Calculated properties

## Al2SSe2 (Imm2)
PET-OMAD-S (machine-learned potential) results
minimum optical phonon frequency ω_min at the Γ point (imaginary modes negative): 72.10 1/cm
linear CTE α_avg (300 K): 17.98 ppm/°C
Grüneisen coefficient at a temperature of 300 K: 0.946
heat capacity at room temperature under constant pressure: 112.00 J/(mol K)
298.15 K entropy: 149.70 J/(mol K)

## AlHfF7 (P21/c)
r2SCAN, harmonic results
upper edge divided by lower edge of the lowest-frequency gap in the r2SCAN phonon spectrum (set to 1 without a gap): 1
zero-point energy (ZPE) calculated with r2SCAN: 63.3 meV/atom
harmonic vibrational entropy at 298 K from r2SCAN: 172.8 J/(mol K)

## La6PdAu2N (P21/c)
r²SCAN results
energy above hull (E_hull): 59 meV/atom
E_coh: 4.75 eV per atom
density of states at the Fermi energy: 0.77 per eV per atom
unrenormalized Sommerfeld coefficient γ_0: 18.1 mJ/(mol K²)
ρ_calc: 7.88 g/cc
formation energy E_f calculated with spin–orbit coupling (SOC): -0.828 eV per atom

## Ti2Fe2RhNiAl2 (P-4m2, tetragonal)
PBEsol+DMFT results
γ: 13.056 mJ/(mol K²)

## Ca3Pt2Sn7 (Cmmm, orthorhombic)
r²SCAN results
energy above hull (E_hull): 76 meV/atom
E_coh: 3.95 eV per atom
density of states at the Fermi energy: 0.43 per eV per atom
unrenormalized Sommerfeld coefficient γ_0: 12.2 mJ/(mol K²)
ρ_calc: 7.25 g/cc
formation energy E_f calculated with spin–orbit coupling (SOC): -0.571 eV per atom

## Ba2Co3P3 (Immm)
PBEsol+DMFT results
γ: 110.96 mJ/(mol K²)

## Ti12CuNi3 (I4/mmm, tetragonal)
PBEsol+DMFT results
γ: 46.67 mJ/(mol K²)

## Mn8N (P42/mnm, tetragonal)
r²SCAN results
energy above hull (E_hull): 16 meV/atom
E_coh: 3.56 eV per atom
density of states at the Fermi energy: 0.60 per eV per atom
unrenormalized Sommerfeld coefficient γ_0: 12.78 mJ/(mol K²)
ρ_calc: 6.15 g/cc